Computed values

cubic indium technetium oxide (In₂Tc₂O₇) (Fd3̄m, no. 227) / r2SCAN / unit-cell volume: 1019 Å³ / number of atoms in the cell: 88
tetragonal cesium scandium fluoride (Cs₃ScF₆) (P4/mnc, no. 128) / r2SCAN / unit-cell volume (Z = 2): 438.8 Å³
orthorhombic yttrium hafnium aluminum silicide (Y₅HfAl₃Si₆) (Imm2, no. 44) / r2SCAN / unit-cell volume (30 atoms): 589.8 Å³
Rh2In3 (P-3m1) / r2SCAN / unit-cell volume: 95.80 Å³ / number of formula units Z: 1
NiAs-type NiBi (P63/mmc) / r²SCAN+rVV10 / unit-cell volume: 76.22 Å³ / number of formula units Z: 2 / volume per atom: 19.05 Å³
orthorhombic LiCaCu₄ intermetallic (Cmmm, no. 65) / PBE / unit-cell volume (Z = 2): 194.4 Å³
tetragonal potassium sodium magnesium telluride (KNaMgTe₂) (I4̄m2, no. 119) / LDA / unit-cell volume: 310.7 Å³ / number of formula units Z: 2 / volume per atom: 31.07 Å³
Sm2InTe (P4/mmm) / r2SCAN / unit-cell volume: 114.4 Å³ / number of atoms in the cell: 4 / volume per atom: 28.60 Å³
tetragonal ScRhSnAl₄ intermetallic (P4/mmm, no. 123) / MS0 / unit-cell volume (Z = 1): 125.4 Å³
cubic perovskite PbSnO3 (Pm-3m) / PBEsol / unit-cell volume (Z = 1): 67.85 Å³ / volume per atom: 13.57 Å³
Y7Ge (C2/m) / r2SCAN / unit-cell volume (32 atoms): 1004 Å³
cubic InAu₃ intermetallic (Fm3̄m, no. 225) / PET-OMAD-S (machine-learned potential) / unit-cell volume: 287.2 Å³ / number of formula units Z: 4
triclinic NOBrF₆ (P1, no. 1) / r²SCAN+D4 / unit-cell volume (Z = 1): 131.0 Å³
Ge3S2Se (I4/mmm) / PBE / unit-cell volume (12 atoms): 251.9 Å³ / volume per atom: 20.99 Å³
orthorhombic PdGe / PBEsol / unit-cell volume: 126.6 Å³ / number of atoms in the cell: 8 / volume per atom: 15.82 Å³
orthorhombic ScAgAu₂ intermetallic (Pmmn, no. 59) / r2SCAN / unit-cell volume (8 atoms): 144.2 Å³
Ta8Ru3Zn (P4/mmm) / HSE06 / unit-cell volume: 197.7 Å³ / number of formula units Z: 1 / volume per atom: 16.47 Å³
TiTaW2 (Pmmm) / r2SCAN / unit-cell volume (4 atoms): 65.56 Å³ / volume per atom: 16.39 Å³
Zr2Pt2Se7Te (P3m1) / HSE06+D3(BJ) / unit-cell volume: 265.4 Å³ / number of atoms in the cell: 12
orthorhombic La₂Ni₃Ga intermetallic (Fmmm, no. 69) / r2SCAN / unit-cell volume (48 atoms): 968.6 Å³ / volume per atom: 20.18 Å³
orthorhombic magnesium iron fluoride (Mg₃FeF₈) (Cmmm, no. 65) / MACE-MPA-0 (machine-learned potential) / unit-cell volume: 283.7 Å³ / number of atoms in the cell: 24 / volume per atom: 11.82 Å³
rhombohedral Si₅GeN₈ (R3̄m, no. 166) / PBE / unit-cell volume (hexagonal axes): 366.9 Å³ / number of formula units Z: 3
trigonal magnesium cadmium oxide (Mg₂CdO₃) (P3̄m1, no. 164) / r²SCAN+rVV10 / unit-cell volume (6 atoms): 62.76 Å³
CsAgGa2I8 (P-3) / r²SCAN+rVV10 / unit-cell volume (Z = 1): 472.4 Å³
monoclinic calcium tungsten oxide (CaWO₄) (P2/c, no. 13) / r2SCAN / unit-cell volume: 154.3 Å³ / number of formula units Z: 2
monoclinic ZnLiSO₄F (C2/c, no. 15) / r2SCAN / unit-cell volume (32 atoms): 352.1 Å³
hexagonal YHCl₂ (P6₃/mmc, no. 194) / PET-MAD-S 1.6+D3(BJ) (machine-learned potential) / unit-cell volume: 157.5 Å³ / number of atoms in the cell: 8 / volume per atom: 19.69 Å³
orthorhombic TiCo intermetallic (Pnma, no. 62) / HISS (remark: doubtful: it relaxed to a cell whose proportions differ from the given one's by over 8%) / unit-cell volume: 101.9 Å³ / number of formula units Z: 4
HfSe2IBr (C2) / rVV10 / unit-cell volume: 609.2 Å³ / number of atoms in the cell: 20
zinc-blende SnGe / PBE / unit-cell volume: 240.2 Å³ / number of formula units Z: 4 / volume per atom: 30.03 Å³
monoclinic LiNaCO₃ (C2/m, no. 12) / r2SCAN / unit-cell volume (24 atoms): 228.7 Å³
monoclinic C₈H₇N₃ (P2₁/c, no. 14) / r²SCAN+rVV10 / unit-cell volume: 660.2 Å³ / number of formula units Z: 4